Calculated properties

r2SCAN+rVV10 predicts that Lu2PBr2 in P-3m1 has a ratio of the second-greatest to the greatest of the three principal plasma energies of 1. PBEsol gives W2BeB3 in Pmm2 (wavelength: 633, thickness: 10) a ratio of the second-greatest to the greatest of the three principal plasma energies of 0.85, a reflectance at 633 nm of 73 %, a plasmonic quality −ε1/ε2 at 633 nm of 0.74, a lightness L* of 86, a redness a* of -1 and a yellowness b* of 13. r2SCAN gives Ba2Hg2As in R-3m a ratio of the second-greatest to the greatest of the three principal plasma energies of 1. r2SCAN predicts that half-Heusler MgAuSn in F-43m has a ratio of the second-greatest to the greatest of the three principal plasma energies of 1.